crystal & symmetry & system & theory & result \\
\hline
PtTe2 & Pnma & - & r2SCAN+rVV10 & permittivity at 633 nm (ε1) -1.6; permittivity at 633 nm (ε2) 26 \\
Ni$_{5}$SnB & No. 123 & - & r2SCAN meta-GGA & field gradient Vzz (Sn) 0.48 ×10²¹ V/m²; field gradient's asymmetry (Sn) 0.00; field gradient Vzz (B) 0.26 ×10²¹ V/m²; field gradient's asymmetry (B) 0.00; quadrupole coupling size (B) 0.252 MHz; highest NQR line (B) 0.126 MHz \\
ilmenite NaSbO3 & R-3 & electrons & r2SCAN with spin–orbit coupling & highest power factor over relaxation time (300 K) 2.7 ×10¹⁰ W/(m K² s); highest power factor over relaxation time (600 K) 7.5 ×10¹⁰ W/(m K² s); highest power factor over relaxation time (900 K) 13 ×10¹⁰ W/(m K² s) \\
Sr2AgAs & R-3m & - & DFT (PBEsol) & bulk modulus 27 GPa \\